{"compound": "Sc4Pt4BiSb3", "space_group": "P-43m", "system": "(100) face", "method": "DFT-r2SCAN", "remark": "may be polar", "E_surf [J m-2]": 1.35}
{"compound": "Nb5W2", "space_group": "I4/mmm", "system": "(100) face, thickness t = 6.4 Å", "method": "PET-OMat-S (machine-learned potential)", "E_surf [J m-2]": 2.73}
{"compound": "ThZn4", "space_group": "I4/mmm", "system": "(100) face, thickness t = 6.3 Å", "method": "HSEsol", "remark": "doubtful: it includes the strain energy of another functional's geometry", "E_surf [J m-2]": 1.59}
{"compound": "TiW4", "space_group": "I4/m", "system": "(100) face, thickness t = 10.6 Å", "method": "mBEEF", "remark": "doubtful: it includes the strain energy of another functional's geometry", "E_surf [J m-2]": 3.47}
{"compound": "Mg3N2", "space_group": "R-3c", "system": "(10-14) surface", "method": "DFT-r2SCAN", "E_surf [J m-2]": 1.71}
{"compound": "HgZn17PdTe18", "space_group": "Pmn21", "system": "(100) face", "method": "DFT-r2SCAN", "E_surf [J m-2]": 0.29}
{"compound": "NaV3O8", "space_group": "P21/m", "system": "(10-1) face", "method": "DFT-r2SCAN", "E_surf [J m-2]": 0.33}
{"compound": "K2MgS2", "space_group": "Ibam", "system": "(010) face", "method": "DFT-r2SCAN", "E_surf [J m-2]": 0.25}
{"compound": "TaCu2", "space_group": "P6/mmm", "system": "(11-20) face, thickness t = 10.5 Å", "method": "DFT-r2SCAN", "E_surf [J m-2]": 2.43}
{"compound": "Sc2SiSe", "space_group": "R-3m", "system": "(11-20) face, thickness t = 5.7 Å", "method": "DFT-HSE06", "remark": "doubtful: it includes the strain energy of another functional's geometry", "E_surf [J m-2]": 1.48}
{"compound": "Bi3Se2", "space_group": "R-3m", "system": "(01-12) face", "method": "r2SCAN+rVV10", "E_surf [J m-2]": 0.29}
{"compound": "Ni3RuSi4", "space_group": "Pm", "system": "(010) face, spin polarisation off", "method": "DFT-r2SCAN", "E_surf [J m-2]": 1.97}
{"compound": "OsIrGeP3", "space_group": "Pm", "system": "(110) face", "method": "DFT-r2SCAN", "E_surf [J m-2]": 1.45}
{"compound": "NiAs-type PtBi", "system": "(21-30) face", "method": "DFT-r2SCAN", "E_surf [J m-2]": 0.71}
{"compound": "Cs3NaCd4Te6", "space_group": "F222", "system": "(001) surface", "method": "r2SCAN+rVV10", "E_surf [J m-2]": 0.27}
{"compound": "Co7Ga3", "space_group": "C2/m", "system": "(010) face, thickness t = 6.0 Å", "method": "DFT-HSE06", "remark": "doubtful: it includes the strain energy of another functional's geometry", "E_surf [J m-2]": 1.47}
{"compound": "Sr3W2N6", "space_group": "I4/mmm", "system": "(103) surface, ending in Sr over 2 N", "method": "DFT-r2SCAN", "E_surf [J m-2]": 1.58}
{"compound": "LiTiZn2", "space_group": "Fm-3m", "system": "(111) face", "method": "DFT-PBEsol", "E_surf [J m-2]": 1.56}
{"compound": "NaTa2N3", "space_group": "P-3m1", "system": "(01-13) face", "method": "DFT-r2SCAN", "E_surf [J m-2]": 1.11}
{"compound": "Si3As2H6", "space_group": "I213", "system": "(211) face", "method": "DFT-r2SCAN", "remark": "may be polar", "E_surf [J m-2]": 0.32}
{"compound": "SnH6S2Cl6", "space_group": "P321", "system": "(02-21) face", "method": "r2SCAN+rVV10", "remark": "perhaps lowered by a distortion", "E_surf [J m-2]": 0.12}
{"compound": "Ta3Ge", "space_group": "Pnma", "system": "(110) face", "method": "DFT-r2SCAN", "E_surf [J m-2]": 2.24}
{"compound": "NiAu5Cu6", "space_group": "Cmmm", "system": "(010) face, thickness t = 11.7 Å", "method": "DFT-HSE06", "remark": "doubtful: it includes the strain energy of another functional's geometry", "E_surf [J m-2]": 1.15}
{"compound": "Zr2Ga", "space_group": "I4/mcm", "system": "(332) face", "method": "DFT-r2SCAN", "E_surf [J m-2]": 1.88}